Within r2SCAN+rVV10 with HSE06 band edges, tetragonal NbAs(001)/hexagonal ZnO(11-20) (remark: this method failed a lab check: a barrier's change between two metals on one substrate) is found to have a Schottky barrier to the conduction band of -0.0314 eV and a Schottky barrier to the valence band of 2.55 eV. Within SevenNet-l3i5 (machine-learned potential), Y2NiPtGa4Al8 [I4/mmm, No. 139] is found to have a VRH shear modulus G of 27.67 GPa, a modulus of elasticity (Hill average) of 75.84 GPa, an elastic modulus C11 of 130.4 GPa, an elastic modulus C12 of 79.16 GPa, an elastic modulus C13 of 80.78 GPa and an elastic modulus C33 of 135.6 GPa.